DFT-HSE06 run on CuPdNi2Ge2 (P4mm) finished: cell volume per atom = 13.4 Å³/atom
DFT-r2SCAN run on BaSrGe (Pnma), (101) surface finished: surface energy γ = 0.57 J/m^2
DFT-r2SCAN run on BaSn3 (P63/mmc), (10-11) surface finished: surface energy γ = 0.35 J/m^2
DFT-r2SCAN run on ordered Cs0.5Rb0.5In0.5Ga0.5O2 (I-4) finished: lattice parameter a = 6.054 Å, lattice parameter c = 8.158 Å, mass density = 5.186 g/cc, average nearest-neighbor distance ⟨d_NN⟩ = 2.156 Å, min. Cs–1NN distance = 2.944 Å, largest Cs–ligand distance in the first coordination shell = 2.944 Å
r²SCAN with HSE06 band edges run on Ca2Al2Hf2O9 (Pbcn), hafnium on the calcium site finished: transition level ε(2+/+) measured from the VBM = 5.33 eV, transition level ε(2+/+) measured down from the CBM = 1.51 eV, transition level ε(+/0) measured from the VBM = 5.62 eV, transition level ε(+/0) measured down from the CBM = 1.22 eV, transition level ε(0/-) measured from the VBM = 5.72 eV, transition level ε(0/-) measured down from the CBM = 1.12 eV
strained cells' levels (r²SCAN, without spin-orbit coupling) run on ordered MgTe0.25Se0.5S0.25 (Pmn21), temperature: 600, bands: hse06, carriers: holes, doping: 19 finished: deformation potential E_def of the valence band = 2.0 eV
DFT-HSE06 run on NbVAu2 (P4/mmm), +1.5% biaxial strain in (110), no Poisson relaxation finished: calculated energy band gap = 0.00 eV
DFT-r2SCAN run on Fe6Co (R-3m), (10-17) surface finished: surface energy γ = 2.58 J/m^2
DFT-r2SCAN run on LaRh2Al10 (Cmcm) finished: ε_2^inter(0.5 eV) = 70, ε_2^inter(0.75 eV) = 56, ε_2^inter(1 eV) = 45, ε_2^inter(1.25 eV) = 40, ε_2^inter(1.5 eV) = 35, ε_2^inter(2 eV) = 33
DFT-r2SCAN run on half-Heusler MnIrSb finished: Drude plasma energy ħΩ_p = 4.93 eV, root mean square (RMS) electron velocity on the Fermi surface = 5.84 ×10⁵ m/s, electrical resistivity times electron MFP = 12.7 ×10⁻¹⁶ Ω m², current spin polarization = 50 %
r²SCAN+rVV10 run on CaLaAgTe3 (P21/m), 300 K finished: cutoff frequency for 50% of the phonon heat transport in 100 nm grains = 45 1/cm, cutoff frequency for 90% of the phonon heat transport in 100 nm grains = 107 1/cm
DFT-r2SCAN run on ordered In0.5Al0.5N (Pna21), (110) surface, top layer InN, then InN, from the bulk band edges finished: surface ionization potential = 5.65 eV
r²SCAN+rVV10 run on Rb2NbI4Cl2 (C2/m) finished: V_zz(Rb) = -0.96 ×10²¹ V/m², asymmetry parameter of the electric field gradient at Rb = 0.37, unsigned quadrupole coupling constant (QCC) of Rb = 3.09 MHz, frequency of the uppermost Rb NQR line = 1.58 MHz, V_zz(Nb) = 2.11 ×10²¹ V/m², asymmetry parameter of the electric field gradient at Nb = 0.15
DFT-r2SCAN run on Sc5HfC4 (C2/m) finished: scandium 3d density of states at the Fermi energy per eV per scandium atom = 0.22, hafnium 5d density of states at the Fermi energy per eV per hafnium atom = 0.25, carbon 2p density of states at the Fermi energy per eV per carbon atom = 0.075
r²SCAN+rVV10 run on YbSe4Br6 (P-1) finished: magnetization M = 0.00 μB per atom
EAM (force field) run on FePt2Pd (Pmmm) finished: K_0 = 255 GPa
DFT-r2SCAN run on FeNi3B2 (Fmm2) finished: slope of ln(magnetic moment) vs. ln(volume) = 0.99, inverse volume compressibility = 256 GPa
r²SCAN with HSE06's shift run on a-Te0.51Ge0.4Sb0.09 (remark: a learned potential made the glass) finished: optical constant n at 1550 nm = 4.912
GW (G0W0 from r²SCAN) run on spinel MgRh2O4 (Fd-3m) finished: calculated energy band gap = 2.86 eV
DFT-r2SCAN run on Mg2Ni3Si5 (Cmc21) finished: ε_2^inter(0.5 eV) = 63, ε_2^inter(0.75 eV) = 49, ε_2^inter(1 eV) = 34, ε_2^inter(1.25 eV) = 30, ε_2^inter(1.5 eV) = 26, ε_2^inter(2 eV) = 20
DFT-r2SCAN run on Sr3Ga3N5 (P-1) finished: 11 component of the elastic stiffness tensor in Voigt notation = 180 GPa, 12 component of the elastic stiffness tensor in Voigt notation = 75.1 GPa, 13 component of the elastic stiffness tensor in Voigt notation = 55.0 GPa, 22 component of the elastic stiffness tensor in Voigt notation = 166 GPa, 23 component of the elastic stiffness tensor in Voigt notation = 82.7 GPa, 33 component of the elastic stiffness tensor in Voigt notation = 169 GPa
DFT-PBEsol run on MgCdZnTe3 (R3m) finished: electron effective mass m* = 0.10 mₑ
DFT-HSE06 run on zinc-blende CdTe (F-43m), P on Te's site next to a vacancy of Te (remark: the host may rearrange around P_Te–v_Te(-1)) finished: binding energy of the complex (P_Te^- + V_Te^0 ⇌ (P_Te-V_Te)^-, energy released on pairing) = 0.19 eV
SOGGA run on Cd2OTe (Pnma) finished: E_f = -0.55 eV atom⁻¹